Crystal  Space group  System  Theory  Remark  Result
beta-Si3N4  -  substitutional carbon impurity at the silicon site adjacent to a silicon monovacancy  HSE  some electrons of C_Si–v_Si(-6) may be the host's own; C_Si–v_Si(-6) may not be converged; C_Si–v_Si can rearrange into a lower defect; v_Si(-4) may not be converged; v_Si can rearrange into a lower defect  complex binding energy (C(Si)^2- + V(Si)^4- → (C(Si)-V(Si))^6-, positive = bound) -1.19 eV
zinc-blende ZnSe  -  substitutional chlorine impurity at the selenium site adjacent to a selenium monovacancy  HSE  -  complex binding energy (Fermi energy at the valence band edge, positive = bound) -0.72 eV
m-HfO2  -  substitutional barium impurity at the hafnium site adjacent to a substitutional magnesium impurity at the hafnium site  HSE  the host may rearrange around Ba_Hf–Mg_Hf(0); the host may rearrange around Ba_Hf(0)  complex binding energy (Ba(Hf)^0 + Mg(Hf)^0 → (Ba(Hf)-Mg(Hf))^0, positive = bound) 1.66 eV
corundum (Al2O3)  -  substitutional calcium impurity at the aluminum site adjacent to copper in an interstitial position  r²SCAN  the host may rearrange around Ca_Al–Cu_i(-2); the host may rearrange around Cu_i(-1)  complex binding energy (Ca(Al)^- + Cu(i)^- → (Ca(Al)-Cu(i))^2-, positive = bound) 0.38 eV
low quartz (SiO2)  -  substitutional fluorine impurity at the oxygen site adjacent to fluorine in an interstitial position  r²SCAN  F_i can rearrange into a lower defect  complex binding energy (F(O)^+ + F(i)^- → (F(O)-F(i))^0, positive = bound) 3.14 eV; complex binding energy (F(O)^- + F(i)^- → (F(O)-F(i))^2-, positive = bound) -0.60 eV
beta-Ga2O3  C2/m, #12  substitutional zinc impurity at the gallium site adjacent to a substitutional zinc impurity at the gallium site  HSE  the host may rearrange around Zn_Ga–Zn_Ga(+1)  complex binding energy (Zn(Ga)^0 + Zn(Ga)^+ → (Zn(Ga)-Zn(Ga))^+, positive = bound) 1.03 eV
4H-SiC  -  substitutional phosphorus impurity at the silicon site adjacent to a substitutional phosphorus impurity at the silicon site  r²SCAN  -  complex binding energy (P(Si)^+ + P(Si)^+ → (P(Si)-P(Si))^2+, positive = bound) -0.50 eV
rutile GeO2  P42/mnm  F on O's site next to interstitial H  PBE0  -  complex binding energy (F(O)^+ + H(i)^+ → (F(O)-H(i))^2+, positive = bound) -0.29 eV